At the r2SCAN+rVV10 with HSE06 band edges level, an orthorhombic Si2CN4 (100)/trigonal silica (01-11) heterostructure shows a valence offset (film less substrate) of 2.05 eV and a conduction offset (film less substrate) of -0.04 eV.

At the r²SCAN level, Sr2CuZrS5 [Cmc21] shows a plasma frequency of 1.71 eV, a rms Fermi velocity of 2.63 ×10⁵ m/s, a resistivity times mean free path of 46.5 ×10⁻¹⁶ Ω m², a lowest plasma frequency of 0.38 eV, a highest plasma frequency of 2.51 eV and a resistivity times mean free path along best axis of 22.9 ×10⁻¹⁶ Ω m².

At the r²SCAN level, Ba2ZnO3 [#15] shows an energy above hull of 0.0 meV/atom, a cohesive energy of 4.80 eV/atom and a density of 6.17 g/cm³.

According to r2SCAN+D3(BJ)-ATM, AgCuZn2 [#139] has a volume of 13.9 Å³ per atom.